Simulation summary

We ran HSE06 on tetragonal MnO (I-4m2, no. 119) and found that its conventional cell volume is 52.32 Å³ and its number of atoms in the cell is 4. We ran PBE on orthorhombic Ca2MgPdHg (Imm2, no. 44) and found that its conventional cell volume is 256.4 Å³ and its number of atoms in the cell is 10. When tetragonal Hf3TiO8 (I-42m, no. 121) is calculated with SevenNet-l3i5 (machine-learned potential), the conventional cell volume is 265.3 Å³, the number of atoms in the cell is 24 and the volume per atom is 11.05 Å³. We ran r2SCAN on tetragonal Ti4Nb4Re4Hg3 (I4/mmm, no. 139) and found that its conventional cell volume is 515.7 Å³ and its number of atoms in the cell is 30. We ran r2SCAN on rhombohedral LiCa2Pd3 (R-3m, no. 166) and found that its conventional cell volume (hexagonal axes) is 335.0 Å³ and its number of atoms in the cell is 18. When orthorhombic Mg3V2O8 (Cmce, no. 64) is calculated with r2SCAN, the conventional cell volume is 569.4 Å³, the number of formula units Z is 4 and the volume per atom is 10.95 Å³. When Al2GeSiO7 (Cm) is calculated with PBE, the conventional cell volume (22 atoms) is 237.5 Å³ and the volume per atom is 10.80 Å³. We ran r²SCAN+D3(BJ) on trigonal CuI (P3m1, no. 156) and found that its conventional cell volume is 313.1 Å³ and its number of formula units Z is 6. We ran PBEsol on tetragonal NiIn6 (P4/mmm, no. 123) and found that its conventional cell volume is 159.3 Å³ and its number of formula units Z is 1. When cubic LiAg3TiSe4 (P-43m, no. 215) is calculated with HSE06, the conventional cell volume is 235.2 Å³ and the number of formula units Z is 1. We ran PET-OMat-S (machine-learned potential) on monoclinic Lu3HfPd4 (Cm, no. 8) and found that its conventional cell volume is 327.1 Å³ and its number of formula units Z is 2. When Ti4Nb4C5 (Cm) is calculated with PET-OMat-S (machine-learned potential), the conventional cell volume is 336.9 Å³ and the number of formula units Z is 2.